crystal & space group & theory & result \\
\hline
CaSnTi$_{2}$O$_{6}$ & Amm2, no. 38 & MACE-MPA-0 (machine-learned potential) & unit cell volume 269.5 Å³; number of atoms in the cell 20 \\
caesium nitrate & R3m, no. 160 & rMS-RPBEl & unit cell volume (hexagonal axes) 375.1 Å³; number of atoms in the cell 15; volume per atom 25.01 Å³ \\
TaGeSi & P4/mmm, no. 123 & SevenNet-l3i5 (machine-learned potential) & unit cell volume 92.60 Å³; number of atoms in the cell 6; volume per atom 15.43 Å³ \\
barium cadmium niobate & P$\bar{3}$m1, no. 164 & DFT (r2SCAN) & unit cell volume 218.6 Å³; number of formula units Z 1 \\
Pt$_{5}$Pb & Cmmm, no. 65 & PET-OMAD-S (machine-learned potential) & unit cell volume (12 atoms) 194.6 Å³; volume per atom 16.22 Å³ \\
LaH$_{2}$I & R$\bar{3}$m, no. 166 & vdW-DF-C09 & unit cell volume (hexagonal axes) 480.9 Å³; number of formula units Z 6; volume per atom 20.04 Å³ \\
Li$_{3}$Ga$_{2}$O$_{3}$(BO$_{3}$) & Cmc2$_{1}$, no. 36 & r2SCAN+rVV10 & unit cell volume (48 atoms) 481.0 Å³; volume per atom 10.02 Å³ \\
Cu$_{23}$ZnThAs$_{7}$S$_{32}$ & Cm, no. 8 & r2SCANh & unit cell volume 2367 Å³; number of atoms in the cell 128 \\
Ag$_{2}$Sn$_{3}$Se$_{8}$ & C2/m, no. 12 & r2SCAN+rVV10 & unit cell volume (Z = 2) 666.1 Å³ \\
HfCuGe & P4/nmm & DFT (r2SCAN) & unit cell volume (Z = 2) 95.05 Å³ \\
Gd$_{8}$Si$_{4}$O$_{19}$ & P2$_{1}$, no. 4 & DFT (r2SCAN) & unit cell volume (Z = 2) 819.0 Å³; volume per atom 13.21 Å³ \\
MgHfZn & P4/nmm, no. 129 & DFT (PBEsol) & unit cell volume (6 atoms) 112.9 Å³ \\
Co2Ga2Se5 & P-3m1 & BEEF-vdW & unit cell volume (9 atoms) 198.5 Å³; volume per atom 22.05 Å³ \\
zinc(II) sulfide & P6$_{3}$/mmc, no. 194 & DFT (LDA) & unit cell volume 63.12 Å³; number of atoms in the cell 4 \\
MoSi2-type Zr$_{2}$Pd & I4/mmm, no. 139 & DFT (PBEsol) & unit cell volume 116.5 Å³; number of formula units Z 2 \\
AuInMoS$_{4}$ & Pca2$_{1}$, no. 29 & r2SCAN+rVV10 & unit cell volume (Z = 4) 586.3 Å³ \\
Ca3Au9Ga2 & Pnnm & DFT (r2SCAN) & unit cell volume (Z = 2) 572.3 Å³ \\
Pb$_{3}$HfZrTiO$_{9}$ & P3m1, no. 156 & revPBE & unit cell volume (15 atoms) 215.2 Å³ \\
La$_{3}$Cr$_{5}$PbO$_{14}$ & P321, no. 150 & PBE+U & unit cell volume (Z = 1) 320.6 Å³; volume per atom 13.94 Å³ \\
Cu3AsTe4 & I-42m & PET-OMat-S (machine-learned potential) & unit cell volume 434.7 Å³; number of formula units Z 2 \\
Y2O3 & P-4m2 & SevenNet-l3i5 (machine-learned potential) & unit cell volume (5 atoms) 80.26 Å³; volume per atom 16.05 Å³ \\
Al4AsSb3 & Amm2 & PET-OMat-S+D3(BJ) (machine-learned potential) & unit cell volume (16 atoms) 439.5 Å³; volume per atom 27.47 Å³ \\
ZrGe2SiO8 & Immm & DFT (r2SCAN) & unit cell volume (48 atoms) 470.7 Å³ \\
PrTeCl & P4/nmm, no. 129 & SevenNet-0 (machine-learned potential) & unit cell volume (6 atoms) 169.2 Å³; volume per atom 28.19 Å³ \\